Computed values

trigonal AgZn4Al7 (P-3m1) by r²SCAN => calculated E_gap 0.0 eV
cubic K2NaInF6 (Fm-3m) by r²SCAN => calculated E_gap 6.4 eV
C6H11NO3S (C2) by HSE => calculated E_gap 5.6 eV
tetragonal AlB2N2P (I-4m2), +3% strain applied along the [110] axis by sX-LDA => calculated E_gap 1.7 eV